Calculations on holes in InAl$_3$P$_4$ (space group P$\bar{4}$3m) with HSE06 + spin-orbit coupling yield a Seebeck coefficient (1e+18 cm⁻³ doping, 600 K) of 684 μV/K, a Seebeck coefficient (1e+19 cm⁻³ doping, 600 K) of 486 μV/K, a Seebeck coefficient (1e+20 cm⁻³ doping, 600 K) of 292 μV/K and a Seebeck coefficient (1e+21 cm⁻³ doping, 600 K) of 118 μV/K.